Simulation summary

DFT (r2SCAN) run on monoclinic Cs14 Cu11 O13 [C2, #5] (remark: the magnetic order is undecided) finished: largest atomic moment = 0.51 μB, magnetisation = 0.01 T, lead of parallel spins over the best other order = 0.0 meV per magnetic atom
r2SCAN+rVV10 run on cubic Cl6 H8 N2 Re1 [Fm3̄m, #225] finished: largest atomic moment = 1.81 μB, magnetisation = 0.00 T, lead of parallel spins over the best other order = -17 meV per magnetic atom
DFT (r2SCAN) run on tetragonal Fe2 O9 Sr3 Ti1 [P4/mmm, #123] (remark: the magnetic order is undecided) finished: largest atomic moment = 3.22 μB, magnetisation = 0.54 T, size of the spin polarisation at Fermi level = 59 %, lead of parallel spins over the best other order = 2 meV per magnetic atom
DFT (r2SCAN) run on CeCo12B6 [R-3m] finished: largest atomic moment = 1.36 μB, magnetisation = 0.55 T, size of the spin polarisation at Fermi level = 20 %; vs measured: saturation moment per atom = 0.284 μB (SrNi12B6 type, 4.2 K)